DFT results

With r2SCAN, we obtain for tetragonal Mn2RuGe in #119 a cell volume V of 109.0 Å³ and a number of formula units Z of 2. With MACE-MPA-0 (machine-learned potential), we obtain for RuPtNi2Si4 in Pm a unit cell volume of 107.7 Å³, a number of formula units Z of 1 and a volume per atom of 13.46 Å³. With PBEsol, we obtain for Y2Pt3PdZn2 in P3m1 a unit cell volume (8 atoms) of 144.9 Å³. With PBEsol, we obtain for hexagonal Co5Al in #189 a unit cell volume of 64.46 Å³ and a number of formula units Z of 1.